Simulation summary

Q: What does HSE06 give for MgAgAs-type AuHoSn?
A: The σ/τ (undoped, 300 K) is 0.095 ×10¹⁸ per Ω m s, the σ/τ (undoped, 600 K) is 1.8 ×10¹⁸ per Ω m s and the σ/τ (undoped, 900 K) is 5.8 ×10¹⁸ per Ω m s.

Q: What does r2SCAN with spin–orbit coupling give for RbZn₄P₃ (rubidium zinc phosphide) (P4/mmm) (remark: The undoped crystal's own electrons and holes change the coefficient by 10 μV/K or more up to 10¹⁹ per cm³ at 600 K and up to 10²⁰ at 900 K, and the second set's often at heavier doping and lower temperature too. Those values, of which some even have their sign reversed, hang on the gap, and on giving electrons and holes the same relaxation time. r2SCAN usually makes a gap too narrow. HSE06 gives these bands a gap of 0.96 eV)?
A: The ratio of a-axis electrical conductivity to relaxation time at 300 K without doping is 0.00081 ×10¹⁸ per Ω m s, the ratio of a-axis electrical conductivity to relaxation time at 600 K without doping is 0.19 ×10¹⁸ per Ω m s, the ratio of a-axis electrical conductivity to relaxation time at 900 K without doping is 1.4 ×10¹⁸ per Ω m s, the σc/τ (undoped, 300 K) is 1.1e-05 ×10¹⁸ per Ω m s, the σc/τ (undoped, 600 K) is 0.0033 ×10¹⁸ per Ω m s and the σc/τ (undoped, 900 K) is 0.032 ×10¹⁸ per Ω m s.

Q: What does r2SCAN with spin–orbit coupling give for As₂Cs₂Si (Ibam)?
A: The ratio of a-axis electrical conductivity to relaxation time at 900 K without doping is 0.00083 ×10¹⁸ per Ω m s, the b-axis electrical conductivity per relaxation time σ/τ of the undoped material at 900 K is 0.00075 ×10¹⁸ per Ω m s and the σc/τ (undoped, 900 K) is 0.0034 ×10¹⁸ per Ω m s.

Task: estimate the r2SCAN with spin–orbit coupling result for β-FeSi₂ (remark: The undoped crystal's own electrons and holes change the coefficient by 10 μV/K or more up to 10¹⁹ per cm³ at 900 K, and the second set's often at heavier doping and lower temperature too. Those values hang on the gap, and on giving electrons and holes the same relaxation time. HSE06 gives these bands a gap of 1.60 eV).
Answer: ratio of a-axis electrical conductivity to relaxation time at 600 K without doping 0.0011 ×10¹⁸ per Ω m s, ratio of a-axis electrical conductivity to relaxation time at 900 K without doping 0.034 ×10¹⁸ per Ω m s, b-axis electrical conductivity per relaxation time σ/τ of the undoped material at 600 K 0.0014 ×10¹⁸ per Ω m s, b-axis electrical conductivity per relaxation time σ/τ of the undoped material at 900 K 0.050 ×10¹⁸ per Ω m s, σc/τ (undoped, 600 K) 0.00095 ×10¹⁸ per Ω m s and σc/τ (undoped, 900 K) 0.032 ×10¹⁸ per Ω m s

Q: What does r2SCAN with spin–orbit coupling give for Nb₂O₃ (niobium oxide) (C2/c) (remark: The undoped crystal's own electrons and holes change the coefficient by 10 μV/K or more up to 10²¹ per cm³ at 300 K, up to 10²¹ at 600 K and up to 10²¹ at 900 K, and the second set's often at heavier doping and lower temperature too. Those values, of which some even have their sign reversed, hang on the overlap, and on giving electrons and holes the same relaxation time. r2SCAN can close a real gap. HSE06 gives these bands no gap)?
A: The smallest principal value of intrinsic σ/τ at 300 K is 36 ×10¹⁸ per Ω m s, the smallest principal value of intrinsic σ/τ at 600 K is 35 ×10¹⁸ per Ω m s and the smallest principal value of intrinsic σ/τ at 900 K is 34 ×10¹⁸ per Ω m s.

Q: What does HSE06 with spin–orbit coupling give for Bi₃In₃S₈ (bismuth indium sulfide) (R3̄m)?
A: The ratio of a-axis electrical conductivity to relaxation time at 300 K without doping is 200 ×10¹⁸ per Ω m s, the ratio of a-axis electrical conductivity to relaxation time at 600 K without doping is 200 ×10¹⁸ per Ω m s, the ratio of a-axis electrical conductivity to relaxation time at 900 K without doping is 200 ×10¹⁸ per Ω m s, the σc/τ (undoped, 300 K) is 120 ×10¹⁸ per Ω m s, the σc/τ (undoped, 600 K) is 120 ×10¹⁸ per Ω m s and the σc/τ (undoped, 900 K) is 120 ×10¹⁸ per Ω m s.

Task: estimate the r2SCAN with spin–orbit coupling result for Ba₂CaSnSe₄ (barium calcium tin selenide) (P2/m).
Answer: σ/τ (undoped, best-conducting axis, 900 K) 0.00025 ×10¹⁸ per Ω m s, σ2/τ (undoped, 900 K) 0.00024 ×10¹⁸ per Ω m s and smallest principal value of intrinsic σ/τ at 900 K 0.00019 ×10¹⁸ per Ω m s

Q: What does HSE06 with spin–orbit coupling give for Si₂Te (Cmcm)?
A: The ratio of a-axis electrical conductivity to relaxation time at 300 K without doping is 1.7 ×10¹⁸ per Ω m s, the ratio of a-axis electrical conductivity to relaxation time at 600 K without doping is 6.8 ×10¹⁸ per Ω m s, the ratio of a-axis electrical conductivity to relaxation time at 900 K without doping is 14 ×10¹⁸ per Ω m s, the b-axis electrical conductivity per relaxation time σ/τ of the undoped material at 300 K is 0.34 ×10¹⁸ per Ω m s, the b-axis electrical conductivity per relaxation time σ/τ of the undoped material at 600 K is 1.3 ×10¹⁸ per Ω m s and the b-axis electrical conductivity per relaxation time σ/τ of the undoped material at 900 K is 2.8 ×10¹⁸ per Ω m s.

Q: What does r2SCAN with spin–orbit coupling give for V2MoO8 (Cmm2) (remark: The undoped crystal's own electrons and holes change the coefficient by 10 μV/K or more up to 10¹⁸ per cm³ at 900 K, and the second set's often at heavier doping and lower temperature too. Those values hang on the gap, and on giving electrons and holes the same relaxation time. r2SCAN usually makes a gap too narrow. HSE06 gives these bands a gap of 2.12 eV)?
A: The σ/τ (undoped, 600 K) is 0.00014 ×10¹⁸ per Ω m s and the σ/τ (undoped, 900 K) is 0.0098 ×10¹⁸ per Ω m s.

Q: What does r2SCAN with spin–orbit coupling give for AsIrSb (P2₁/c) (remark: The undoped crystal's own electrons and holes change the coefficient by 10 μV/K or more up to 10¹⁸ per cm³ at 900 K, and the second set's often at heavier doping and lower temperature too. Those values hang on the gap, and on giving electrons and holes the same relaxation time. r2SCAN usually makes a gap too narrow. HSE06 gives these bands a gap of 1.22 eV)?
A: The σ/τ (undoped, best-conducting axis, 600 K) is 0.0023 ×10¹⁸ per Ω m s, the σ/τ (undoped, best-conducting axis, 900 K) is 0.090 ×10¹⁸ per Ω m s, the σ2/τ (undoped, 600 K) is 0.0016 ×10¹⁸ per Ω m s, the σ2/τ (undoped, 900 K) is 0.064 ×10¹⁸ per Ω m s, the smallest principal value of intrinsic σ/τ at 600 K is 0.00085 ×10¹⁸ per Ω m s and the smallest principal value of intrinsic σ/τ at 900 K is 0.038 ×10¹⁸ per Ω m s.

Task: estimate the r2SCAN with spin–orbit coupling result for AsCdSbSn (Cc) (remark: The undoped crystal's own electrons and holes change the coefficient by 10 μV/K or more up to 10¹⁹ per cm³ at 300 K, up to 10¹⁹ at 600 K and up to 10²⁰ at 900 K, and the second set's often at heavier doping and lower temperature too. Those values, of which some even have their sign reversed, hang on the gap, and on giving electrons and holes the same relaxation time. r2SCAN usually makes a gap too narrow. HSE06 gives these bands a gap of 0.09 eV).
Answer: smallest principal value of intrinsic σ/τ at 300 K 0.27 ×10¹⁸ per Ω m s, smallest principal value of intrinsic σ/τ at 600 K 0.90 ×10¹⁸ per Ω m s and smallest principal value of intrinsic σ/τ at 900 K 1.7 ×10¹⁸ per Ω m s

Task: estimate the HSE06 with spin–orbit coupling result for InSbSe2 (R-3m).
Answer: ratio of a-axis electrical conductivity to relaxation time at 300 K without doping 16 ×10¹⁸ per Ω m s, ratio of a-axis electrical conductivity to relaxation time at 600 K without doping 24 ×10¹⁸ per Ω m s, ratio of a-axis electrical conductivity to relaxation time at 900 K without doping 38 ×10¹⁸ per Ω m s, σc/τ (undoped, 300 K) 12 ×10¹⁸ per Ω m s, σc/τ (undoped, 600 K) 20 ×10¹⁸ per Ω m s and σc/τ (undoped, 900 K) 34 ×10¹⁸ per Ω m s

Task: estimate the HSE06 with spin–orbit coupling result for HgAs₂ (mercury arsenide) (P3̄m1).
Answer: σ/τ (undoped, 300 K) 0.023 ×10¹⁸ per Ω m s, σ/τ (undoped, 600 K) 0.79 ×10¹⁸ per Ω m s and σ/τ (undoped, 900 K) 3.3 ×10¹⁸ per Ω m s

Task: estimate the r2SCAN with spin–orbit coupling result for Bi₂S₂Se (R3̄m) (remark: The undoped crystal's own electrons and holes change the coefficient by 10 μV/K or more up to 10¹⁹ per cm³ at 600 K and up to 10²⁰ at 900 K, and the second set's often at heavier doping and lower temperature too. Those values, of which some even have their sign reversed, hang on the gap, and on giving electrons and holes the same relaxation time. r2SCAN usually makes a gap too narrow. HSE06 gives these bands a gap of 0.62 eV).
Answer: σ/τ (undoped, 300 K) 0.00069 ×10¹⁸ per Ω m s, σ/τ (undoped, 600 K) 0.13 ×10¹⁸ per Ω m s and σ/τ (undoped, 900 K) 0.90 ×10¹⁸ per Ω m s

Task: estimate the HSE06 with spin–orbit coupling result for Al₂SSi (I4̄2d).
Answer: σ/τ (undoped, 900 K) 0.00026 ×10¹⁸ per Ω m s

Task: estimate the r2SCAN with spin–orbit coupling result for the Pr-Co-Al compound PrCoAl₄ (Pmma) (remark: The undoped crystal's own electrons and holes change the coefficient by 10 μV/K or more up to 10²¹ per cm³ at 300 K, up to 10²¹ at 600 K and up to 10²¹ at 900 K, and the second set's often at heavier doping and lower temperature too. Those values, of which some even have their sign reversed, hang on the overlap, and on giving electrons and holes the same relaxation time. In the DFT code and without spin-orbit coupling, HSE06 gives these bands no gap).
Answer: σc/τ (undoped, 300 K) 84 ×10¹⁸ per Ω m s, σc/τ (undoped, 600 K) 84 ×10¹⁸ per Ω m s and σc/τ (undoped, 900 K) 86 ×10¹⁸ per Ω m s

Task: estimate the r2SCAN with spin–orbit coupling result for Cd₂HgSeTe₂ (Cmc2₁) (remark: The undoped crystal's own electrons and holes change the coefficient by 10 μV/K or more up to 10¹⁸ per cm³ at 600 K and up to 10¹⁹ at 900 K, and the second set's often at heavier doping and lower temperature too. Those values, of which some even have their sign reversed, hang on the gap, and on giving electrons and holes the same relaxation time. r2SCAN usually makes a gap too narrow. HSE06 gives these bands a gap of 0.78 eV).
Answer: ratio of a-axis electrical conductivity to relaxation time at 300 K without doping 0.00021 ×10¹⁸ per Ω m s, ratio of a-axis electrical conductivity to relaxation time at 600 K without doping 0.042 ×10¹⁸ per Ω m s, ratio of a-axis electrical conductivity to relaxation time at 900 K without doping 0.29 ×10¹⁸ per Ω m s, b-axis electrical conductivity per relaxation time σ/τ of the undoped material at 300 K 0.00025 ×10¹⁸ per Ω m s, b-axis electrical conductivity per relaxation time σ/τ of the undoped material at 600 K 0.046 ×10¹⁸ per Ω m s and b-axis electrical conductivity per relaxation time σ/τ of the undoped material at 900 K 0.32 ×10¹⁸ per Ω m s

Task: estimate the HSE06 with spin–orbit coupling result for YScN2 (P4/mmm).
Answer: σ/τ (undoped, 600 K) 0.00070 ×10¹⁸ per Ω m s and σ/τ (undoped, 900 K) 0.031 ×10¹⁸ per Ω m s

Task: estimate the r2SCAN with spin–orbit coupling result for Rb3Sb2Br9 (P-3m1).
Answer: σ/τ (undoped, 900 K) 8.3e-05 ×10¹⁸ per Ω m s

Q: What does r2SCAN with spin–orbit coupling give for chalcopyrite CuGaTe₂ (I4̄2d) (remark: The undoped crystal's own electrons and holes change the coefficient by 10 μV/K or more up to 10¹⁹ per cm³ at 900 K, and the second set's often at heavier doping and lower temperature too. Those values hang on the gap, and on giving electrons and holes the same relaxation time. r2SCAN usually makes a gap too narrow. HSE06 gives these bands a gap of 1.18 eV)?
A: The ratio of a-axis electrical conductivity to relaxation time at 600 K without doping is 0.0074 ×10¹⁸ per Ω m s, the ratio of a-axis electrical conductivity to relaxation time at 900 K without doping is 0.13 ×10¹⁸ per Ω m s, the σc/τ (undoped, 600 K) is 0.0069 ×10¹⁸ per Ω m s and the σc/τ (undoped, 900 K) is 0.11 ×10¹⁸ per Ω m s.

Q: What does HSE06 with spin–orbit coupling give for SrSi₂ (strontium silicide) (P4₃32)?
A: The σ/τ (undoped, 300 K) is 2.2 ×10¹⁸ per Ω m s, the σ/τ (undoped, 600 K) is 8.4 ×10¹⁸ per Ω m s and the σ/τ (undoped, 900 K) is 15 ×10¹⁸ per Ω m s.

Q: What does r2SCAN with spin–orbit coupling give for Cu₃PS₄ (I4̄2m) (remark: The undoped crystal's own electrons and holes change the coefficient by 10 μV/K or more up to 10¹⁸ per cm³ at 900 K, and the second set's often at heavier doping and lower temperature too. Those values hang on the gap, and on giving electrons and holes the same relaxation time. r2SCAN usually makes a gap too narrow. HSE06 gives these bands a gap of 2.11 eV)?
A: The σ/τ (undoped, 600 K) is 6.5e-05 ×10¹⁸ per Ω m s and the σ/τ (undoped, 900 K) is 0.0075 ×10¹⁸ per Ω m s.

Task: estimate the HSE06 with spin–orbit coupling result for L12 Al₃Y (Pm3̄m).
Answer: σ/τ (undoped, 300 K) 770 ×10¹⁸ per Ω m s, σ/τ (undoped, 600 K) 770 ×10¹⁸ per Ω m s and σ/τ (undoped, 900 K) 770 ×10¹⁸ per Ω m s

Task: estimate the r2SCAN with spin–orbit coupling result for PSY (Pnma) (remark: The undoped crystal's own electrons and holes change the coefficient by 10 μV/K or more up to 10¹⁹ per cm³ at 600 K and up to 10²⁰ at 900 K, and the second set's often at heavier doping and lower temperature too. Those values, of which some even have their sign reversed, hang on the gap, and on giving electrons and holes the same relaxation time. r2SCAN usually makes a gap too narrow. HSE06 gives these bands a gap of 0.89 eV).
Answer: σc/τ (undoped, 300 K) 4.1e-05 ×10¹⁸ per Ω m s, σc/τ (undoped, 600 K) 0.012 ×10¹⁸ per Ω m s and σc/τ (undoped, 900 K) 0.095 ×10¹⁸ per Ω m s